Computed values

PBE run on Na1 Nb1 O2 (P63/mmc) finished: volume of the conventional unit cell = 89.41 Å³, number of formula units Z = 2, volume per atom = 11.18 Å³
PBEsol run on Cd1 Mg4 S1 Te4 (Imm2) finished: volume of the conventional unit cell = 636.5 Å³, number of formula units Z = 2
EAM (force field) run on Mo1 Ta1 W1 (Fmm2) finished: volume of the conventional unit cell = 196.8 Å³, number of atoms in the cell = 12
PET-OMAD-S (machine-learned potential) run on Au2 Pb5 (R-3m) finished: volume of the conventional unit cell (hexagonal axes, 21 atoms) = 599.6 Å³
r²SCAN run on Fe5 Mn1 Rh2 (Pn-3m) finished: volume of the conventional unit cell (Z = 2) = 206.2 Å³
r²SCAN run on Hf1 S1 Te1 (P-3m1) finished: volume of the conventional unit cell (6 atoms) = 165.5 Å³, volume per atom = 27.59 Å³
PBEsol run on P2 W1 (Cmc21) finished: volume of the conventional unit cell (12 atoms) = 173.7 Å³, volume per atom = 14.48 Å³
rigid-ion Morse (force field) run on Ge2 O8 Si1 Sn1 (Immm) finished: volume of the conventional unit cell = 235.4 Å³, number of atoms in the cell = 24
PBE run on ordered Si0.5Sn0.5 (Pm-3m) finished: volume of the conventional unit cell (2 atoms) = 42.55 Å³
PBEsol run on Bi1 Hf2 Na1 O6 (Amm2) finished: volume of the conventional unit cell = 275.6 Å³, number of atoms in the cell = 20
PBEsol run on ordered Zr0.5Ti0.5O2 (P21/m) finished: volume of the conventional unit cell (12 atoms) = 136.1 Å³, volume per atom = 11.35 Å³
SevenNet-0 (machine-learned potential) run on Al6 Co3 Ni1 W6 (P-6) finished: volume of the conventional unit cell (Z = 1) = 231.9 Å³, volume per atom = 14.50 Å³
PBE run on Al2 Ca1 Ga2 (C2/m) finished: volume of the conventional unit cell = 421.5 Å³, number of atoms in the cell = 20
SevenNet-l3i5 (machine-learned potential) run on beta-SbO2 finished: volume of the conventional unit cell (24 atoms) = 327.9 Å³, volume per atom = 13.66 Å³
PET-MAD-S 1.6 (machine-learned potential) run on MoWN2 (P-6m2) finished: volume of the conventional unit cell (4 atoms) = 40.45 Å³, volume per atom = 10.11 Å³
r2SCAN+rVV10 run on ordered TaSe0.5S1.5 (P-6m2) finished: volume of the conventional unit cell (12 atoms) = 244.1 Å³
EAM (force field) run on Ta2Mo (P4/nmm) finished: volume of the conventional unit cell = 102.5 Å³, number of atoms in the cell = 6
r2SCAN+rVV10 run on Nb1 Se2 V2 (I4/mmm) finished: volume of the conventional unit cell (10 atoms) = 176.7 Å³, volume per atom = 17.67 Å³
r2SCAN+U run on Co1 O6 Ti1 Y2 (P21/c) finished: volume of the conventional unit cell = 228.2 Å³, number of atoms in the cell = 20
r²SCAN run on N1 O2 Ta2 (P-6c2) finished: volume of the conventional unit cell = 699.6 Å³, number of formula units Z = 12
r²SCAN run on Li3CuS2 (R-3c) finished: volume of the conventional unit cell (hexagonal axes) = 584.3 Å³, number of atoms in the cell = 36, volume per atom = 16.23 Å³
PET-MAD-S 1.6 (machine-learned potential) run on CuAl (Cmcm) finished: volume of the conventional unit cell (8 atoms) = 106.7 Å³
rev-vdW-DF2 run on Ge2 Sc4 Se3 Te5 (R3m) finished: volume of the conventional unit cell (hexagonal axes, 42 atoms) = 1127 Å³
revPBE+D3 run on orthorhombic LiBH4 finished: volume of the conventional unit cell (Z = 4) = 185.3 Å³
r²SCAN run on CaCu5-type LaNi5 finished: volume of the conventional unit cell = 83.88 Å³, number of atoms in the cell = 6, volume per atom = 13.98 Å³
PW91 run on Hg6 S5 Se1 (P3m1) finished: volume of the conventional unit cell = 320.5 Å³, number of formula units Z = 1
TPSS run on Au1 I2 In1 (C2/m) finished: volume of the conventional unit cell = 328.6 Å³, number of atoms in the cell = 8
PBE run on ordered NiGe0.25Si0.75 (R3) finished: volume of the conventional unit cell (hexagonal axes) = 287.5 Å³, number of atoms in the cell = 24, volume per atom = 11.98 Å³
r²SCAN run on Ca3 La1 Te4 (Cmmm) finished: volume of the conventional unit cell (16 atoms) = 526.2 Å³, volume per atom = 32.89 Å³
r2SCAN+rVV10 run on CSb3 (P321) finished: volume of the conventional unit cell = 1826 Å³, number of formula units Z = 18, volume per atom = 25.36 Å³
r2SCAN+rVV10 run on Br1 Ca2 Zn2 (R-3m) finished: volume of the conventional unit cell (hexagonal axes, 15 atoms) = 376.6 Å³
r²SCAN run on Mn1 Mo1 Si1 (Amm2) finished: volume of the conventional unit cell (24 atoms) = 305.8 Å³